DFT results

orthorhombic LaInO3 (100)/tetragonal BaTiO3 (110) / r2SCAN+rVV10 with HSE06 band edges / VBO (LaInO3 relative to BaTiO3): -0.160 eV / CBO (LaInO3 relative to BaTiO3): 0.905 eV
monoclinic Mn2V3Te8 (C2/m) / r2SCAN+rVV10 / density of states at the Fermi level with spin-orbit coupling: 0.47 per eV per atom
monoclinic Rb2Zn2Te3 (C2/m) / r2SCAN+rVV10 / shortest Zn–Te bond length: 2.51 Å / shortest Rb–Te bond length: 3.48 Å
tetragonal Sc5Ru4Pd (P4/mmm) / r2SCAN / wavelength of the dip in reflectivity: 450 nm / dip reflectance: 38 %
orthorhombic La6Ag5Ga (Immm) / r2SCAN / ΔH_f: -0.32 eV per atom
orthorhombic SrLaCuSe2S (Cmcm) / GW (G0W0@r2SCAN) / renormalisation factor Z at the valence-band maximum: 0.73 / Z_CBM: 0.79
LiYCl4 (I41/a) / r2SCAN / calculated direct band gap: 5.03 eV
Sb2Se2Te (R-3m), at 3 GPa / rev-vdW-DF2 / lowest Γ-point phonon frequency excluding acoustic modes (imaginary reported as negative): 62.22 cm^-1